Computed values

* rhodium (P63/mmc, no. 194): GFN1-xTB (tight binding) unit cell volume 57.26 Å³, number of atoms in the cell 4
* gallium scandium indium nitride (Ga2ScInN4) (P2/m, no. 10): r2SCAN unit cell volume (8 atoms) 85.95 Å³
* Ni-Mo compound NiMo2 (P-3m1, no. 164): EAM (force field) unit cell volume 46.54 Å³, number of atoms in the cell 3, volume per atom 15.51 Å³
* AgSbTeSe (Cm): r2SCAN+rVV10 unit cell volume (Z = 2) 218.3 Å³
* Cd2Hg2ZnSe3S2 (Cm, no. 8): HSE06 unit cell volume 529.8 Å³, number of atoms in the cell 20
* alpha-NaFeO2-type SrHfN2: PET-OMat-S (machine-learned potential) unit cell volume (hexagonal axes, Z = 3) 173.2 Å³
* tin bismuth niobium oxide (Sn2BiNbO6) (Pmm2, no. 25): r2SCAN+rVV10 unit cell volume (Z = 1) 161.1 Å³
* Sc-Mg-In compound Sc3MgIn4 (I4/mmm, no. 139): PBEsol unit cell volume (Z = 2) 344.0 Å³, volume per atom 21.50 Å³
* antimony selenoiodide (I41md, no. 109): r2SCAN unit cell volume 851.5 Å³, number of formula units Z 8
* La-Ni-Sn compound LaNi2Sn (R-3m, no. 166): MS-PBEl unit cell volume (hexagonal axes) 239.4 Å³, number of formula units Z 3, volume per atom 19.95 Å³
* Y4AsTe3 (I4/mmm): r2SCAN+rVV10 unit cell volume (Z = 2) 446.6 Å³
* barium mercury zinc telluride (BaHg2ZnTe4) (I-42m, no. 121): r2SCAN+rVV10 unit cell volume (16 atoms) 520.8 Å³
* AlGeAsO6 (P42nm): r2SCAN+rVV10 unit cell volume 161.6 Å³, number of atoms in the cell 18
* kesterite CZTS: HSE06 unit cell volume (Z = 2) 323.4 Å³
* Pd3Sn2P (Cmc21): r2SCAN unit cell volume 437.3 Å³, number of atoms in the cell 24
* Pd-Zn compound Pd2Zn3 (P-3m1, no. 164): r2SCAN unit cell volume 79.54 Å³, number of formula units Z 1